First-principles data

* β-MgSO₄, holes: r2SCAN+SOC (PF/τ)_max (300 K) 15 ×10¹⁰ W/(m K² s), (PF/τ)_max (600 K) 26 ×10¹⁰ W/(m K² s), (PF/τ)_max (900 K) 29 ×10¹⁰ W/(m K² s)
* C₄H₈Li₂O₈ (P1̄, #2), holes: r2SCAN+SOC (PF/τ)_max (300 K) 19 ×10¹⁰ W/(m K² s), (PF/τ)_max (600 K) 18 ×10¹⁰ W/(m K² s)
* Ag2AlBS4 (I-4), holes: r2SCAN+SOC (PF/τ)_max (300 K) 19 ×10¹⁰ W/(m K² s), (PF/τ)_max (600 K) 44 ×10¹⁰ W/(m K² s), (PF/τ)_max (900 K) 53 ×10¹⁰ W/(m K² s)
* CsAu₃S₂ (P3̄m1, #164), holes: r2SCAN+SOC (PF/τ)_max (300 K) 7.8 ×10¹⁰ W/(m K² s), (PF/τ)_max (600 K) 21 ×10¹⁰ W/(m K² s), (PF/τ)_max (900 K) 36 ×10¹⁰ W/(m K² s)
* AgMg₂GaSe₄ (I4̄2m, #121), mobile electrons: HSE06+SOC (PF/τ)_max (300 K) 1.7 ×10¹⁰ W/(m K² s), (PF/τ)_max (600 K) 4.6 ×10¹⁰ W/(m K² s), (PF/τ)_max (900 K) 8.2 ×10¹⁰ W/(m K² s)
* TlBSe3 (Cc), holes: r2SCAN+SOC (remark: The undoped crystal's own electrons and holes change the coefficient by 10 μV/K or more up to 10¹⁸ per cm³ at 900 K, and the second set's often at heavier doping and lower temperature too. Those values hang on the gap, and on giving electrons and holes the same relaxation time. r2SCAN usually makes a gap too narrow. HSE06 gives these bands a gap of 1.56 eV) (PF/τ)_max (300 K) 5.6 ×10¹⁰ W/(m K² s), (PF/τ)_max (600 K) 14 ×10¹⁰ W/(m K² s), (PF/τ)_max (900 K) 21 ×10¹⁰ W/(m K² s)
* SrAu₂SnSe₄ (I222, #23), holes: HSE06+SOC (PF/τ)_max (300 K) 3.9 ×10¹⁰ W/(m K² s), (PF/τ)_max (600 K) 9.8 ×10¹⁰ W/(m K² s), (PF/τ)_max (900 K) 16 ×10¹⁰ W/(m K² s)
* KNa₂AuO₂ (Pnnm, #58), holes: r2SCAN+SOC (remark: The holes are so heavy that they may hop rather than move in bands, which the calculation assumes) (PF/τ)_max (300 K) 6.6 ×10¹⁰ W/(m K² s), (PF/τ)_max (600 K) 5.5 ×10¹⁰ W/(m K² s), (PF/τ)_max (900 K) 4.8 ×10¹⁰ W/(m K² s)
* Zn₅Te₄S (Imm2, #44), holes: r2SCAN+SOC peak thermoelectric power factor per relaxation time at 900 K for a thermopower magnitude of 100 μV/K or more 17 ×10¹⁰ W/(m K² s)
* K₂CuCl₃ (Pnma, #62), mobile electrons: r2SCAN+SOC (PF/τ)_max (300 K) 2.7 ×10¹⁰ W/(m K² s), (PF/τ)_max (600 K) 8.4 ×10¹⁰ W/(m K² s), (PF/τ)_max (900 K) 14 ×10¹⁰ W/(m K² s)
* Sn2SeS3 (Pm), holes: r2SCAN+SOC (remark: The undoped crystal's own electrons and holes change the coefficient by 10 μV/K or more up to 10¹⁸ per cm³ at 900 K, and the second set's often at heavier doping and lower temperature too. Those values hang on the gap, and on giving electrons and holes the same relaxation time. r2SCAN usually makes a gap too narrow. HSE06 gives these bands a gap of 1.75 eV) (PF/τ)_max (300 K) 9.9 ×10¹⁰ W/(m K² s), (PF/τ)_max (600 K) 26 ×10¹⁰ W/(m K² s), (PF/τ)_max (900 K) 46 ×10¹⁰ W/(m K² s)
* Zn₂Ge₂As₃P (C2, #5), mobile electrons: r2SCAN+SOC (remark: The undoped crystal's own electrons and holes change the coefficient by 10 μV/K or more up to 10¹⁸ per cm³ at 900 K, and the second set's often at heavier doping and lower temperature too. Those values hang on the gap, and on giving electrons and holes the same relaxation time. r2SCAN usually makes a gap too narrow. HSE06 gives these bands a gap of 1.30 eV) peak thermoelectric power factor per relaxation time at room temperature for a thermopower magnitude of 100 μV/K or more 11 ×10¹⁰ W/(m K² s), peak thermoelectric power factor per relaxation time at 600 K for a thermopower magnitude of 100 μV/K or more 48 ×10¹⁰ W/(m K² s)
* Nd₂Pt₂O₇ (Fd3̄m, #227), holes: r2SCAN+SOC (remark: The undoped crystal's own electrons and holes change the coefficient by 10 μV/K or more up to 10¹⁸ per cm³ at 900 K, and the second set's often at heavier doping and lower temperature too. Those values hang on the gap, and on giving electrons and holes the same relaxation time. r2SCAN usually makes a gap too narrow. In the DFT code and without spin-orbit coupling, HSE06 gives these bands a gap of 2.67 eV; The holes are so heavy that they may hop rather than move in bands, which the calculation assumes) (PF/τ)_max (300 K) 13 ×10¹⁰ W/(m K² s), (PF/τ)_max (600 K) 18 ×10¹⁰ W/(m K² s), (PF/τ)_max (900 K) 20 ×10¹⁰ W/(m K² s)
* PbC₄NH₅S₂ (P1̄, #2), mobile electrons: HSE06+SOC (PF/τ)_max (300 K) 13 ×10¹⁰ W/(m K² s), (PF/τ)_max (600 K) 18 ×10¹⁰ W/(m K² s), (PF/τ)_max (900 K) 17 ×10¹⁰ W/(m K² s)
* CaAlSiH (P3m1, #156), holes: r2SCAN+SOC (remark: The undoped crystal's own electrons and holes change the coefficient by 10 μV/K or more up to 10¹⁸ per cm³ at 600 K and up to 10¹⁹ at 900 K, and the second set's often at heavier doping and lower temperature too. Those values, of which some even have their sign reversed, hang on the gap, and on giving electrons and holes the same relaxation time. r2SCAN usually makes a gap too narrow. HSE06 gives these bands a gap of 0.89 eV) peak thermoelectric power factor per relaxation time at room temperature for a thermopower magnitude of 100 μV/K or more 2.7 ×10¹⁰ W/(m K² s), peak thermoelectric power factor per relaxation time at 600 K for a thermopower magnitude of 100 μV/K or more 11 ×10¹⁰ W/(m K² s)
* rock-salt SrTe (Fm-3m), electrons: HSE06+SOC (PF/τ)_max (300 K) 9.9 ×10¹⁰ W/(m K² s), (PF/τ)_max (600 K) 27 ×10¹⁰ W/(m K² s), (PF/τ)_max (900 K) 49 ×10¹⁰ W/(m K² s)